Q: What does PBEsol+DMFT give for TiBi2(101) surface (I4/mcm, tetragonal) (4.5 Å film)?
A: The electronic specific-heat coefficient γ is 11.988 mJ/(mol K²).

Q: What does DFT-r2SCAN give for CaScHfIr2 (I-4m2, tetragonal)?
A: The hull distance is 58 meV atom⁻¹, the cohesive energy (E_coh) is 6.16 eV per atom, the DOS at EF is 0.44 per eV per atom, the γ_band is 5.20 mJ/(mol K²), the mass density is 9.92 g/cm^3 and the SOC-corrected formation energy is -0.800 eV per atom.

Task: estimate the PBEsol+DMFT result for Fe3Ir8 (C2/m) (+1.12% shear strain between [001] and [010]).
Answer: electronic specific-heat coefficient γ 54.76 mJ/(mol K²)

Task: estimate the DFT-r2SCAN result for Hf5Te4 (I4/m, tetragonal).
Answer: CV,m at 50 K 97.2 J/(mol K), CV,m at 100 K 173.7 J/(mol K), CV,m at 200 K 209.7 J/(mol K), CV,m at 298 K 217.8 J/(mol K), CV,m at 600 K 223.2 J/(mol K) and CV,m at 1000 K 224.1 J/(mol K)

Q: What does DFT-r2SCAN give for Ti2Rh9Ir (P4/mmm, tetragonal)?
A: The hull distance is 23 meV atom⁻¹, the cohesive energy (E_coh) is 5.90 eV per atom, the DOS at EF is 0.69 per eV per atom, the γ_band is 19.4 mJ/(mol K²), the mass density is 12.06 g/cm^3 and the SOC-corrected formation energy is -0.452 eV per atom.

Q: What does DFT-r2SCAN give for Y6Pt2Al (Immm, orthorhombic)?
A: The hull distance is 23 meV atom⁻¹, the cohesive energy (E_coh) is 5.17 eV per atom, the DOS at EF is 0.74 per eV per atom, the γ_band is 15.66 mJ/(mol K²), the mass density is 6.65 g/cm^3 and the SOC-corrected formation energy is -0.758 eV per atom.

Task: estimate the DFT-r2SCAN result for ruthenium monoboride (RuB) (P-6m2, hexagonal).
Answer: entropy at 298.15 K 31.58 J/(mol K)

Task: estimate the DFT-r2SCAN result for MgGaSn (P-1).
Answer: hull distance 120 meV atom⁻¹, cohesive energy (E_coh) 2.63 eV per atom, DOS at EF 0.31 per eV per atom, γ_band 2.19 mJ/(mol K²), mass density 5.20 g/cm^3 and SOC-corrected formation energy -0.021 eV per atom

Task: estimate the PBEsol+DMFT result for TiNbSi (I4mm, tetragonal).
Answer: electronic specific-heat coefficient γ 7.542 mJ/(mol K²)

Task: estimate the DFT-r2SCAN result for Ca3MgIn12 (P4/mmm, tetragonal).
Answer: hull distance 27 meV atom⁻¹, cohesive energy (E_coh) 2.62 eV per atom, DOS at EF 0.39 per eV per atom, γ_band 14.6 mJ/(mol K²) and mass density 6.23 g/cm^3

Task: estimate the DFT-r2SCAN result for Mo6AlSn (Pm-3, cubic).
Answer: hull distance 32 meV atom⁻¹, cohesive energy (E_coh) 5.18 eV per atom, DOS at EF 0.55 per eV per atom, γ_band 10.32 mJ/(mol K²), mass density 9.44 g/cm^3 and SOC-corrected formation energy -0.095 eV per atom

Q: What does r2SCAN, harmonic give for Ba2HfZrO6 (Fm-3m, cubic)?
A: The ratio of upper to lower edge energy of the lowest-energy phonon gap with the r2SCAN meta-GGA (taken as 1 if gapless) is 1.13, the zero-point energy (r2SCAN) is 52.1 meV atom⁻¹ and the r2SCAN phonon entropy Sph(298 K) is 256 J/(mol K).